Compound, Space group, Method, Result
TiNbC2, P4/mmm, DFT-PBE, conventional cell volume (Z = 1) 43.03 Å³
Mg3Zn3S2TeSe3, Cm, PET-MAD-S 1.6 (machine-learned potential), conventional cell volume (Z = 2) 582.5 Å³; volume per atom 24.27 Å³
InAl2As3, I-4m2, PET-OMat-S+D3(BJ) (machine-learned potential), conventional cell volume 294.3 Å³; number of atoms in the cell 12
IrIn4, Im-3m, DFT-HSE06, conventional cell volume (10 atoms) 242.3 Å³
Ba2ZrSnO6, P4/mmm, CHGNet 0.3.0 (machine-learned potential), conventional cell volume (10 atoms) 150.7 Å³
NaTlS2, Pna21, r2SCAN+rVV10, conventional cell volume (16 atoms) 443.7 Å³; volume per atom 27.73 Å³
C14H20AuF12N2O2, P2/c, LDA+U, conventional cell volume 868.4 Å³; number of formula units Z 2; volume per atom 8.514 Å³
r-TiAl2, -, DFT-PBEsol, conventional cell volume (24 atoms) 373.4 Å³; volume per atom 15.56 Å³
Li8PtO6, R-3, DFT-r2SCAN, "conventional cell volume (hexagonal axes, 45 atoms) 376.2 Å³"
GeSi3, C2/m, DFT-PBE, conventional cell volume 339.2 Å³; number of formula units Z 4
NH4Fe(HAsO4)2, P-1, r2SCAN+U, conventional cell volume (Z = 3) 534.1 Å³
TlBiSe2, R3m, DFT-r2SCAN, conventional cell volume (hexagonal axes) 365.8 Å³; number of atoms in the cell 12
orthorhombic I, Cmce, DFT (LDA), conventional cell volume (8 atoms) 295.0 Å³
monoclinic ZrO2, P21/c, DFT-PBEsol, conventional cell volume 139.5 Å³; number of formula units Z 4
RbSb, P212121, vdW-DF-cx, conventional cell volume (16 atoms) 667.7 Å³
HfTa2Ge6, C222, DFT-PBEsol, conventional cell volume (18 atoms) 292.3 Å³